Calculated properties

## CuRhNi₆ in Fm-3m
r2SCAN meta-GGA results
cell volume: 356.8 Å³
number of formula units Z: 4

## GaMn₆ScGe₅ in P-6m2
r2SCAN meta-GGA results
unit cell volume: 186.0 Å³
number of formula units Z: 1

## ZrO2 in Pbcn
DFT (PBEsol) results
unit cell volume: 146.8 Å³
number of formula units Z: 4

## In₂ScLiF₆ in Fm-3m
HSE06+D3 results
volume of the unit cell: 570.8 Å³
number of formula units Z: 4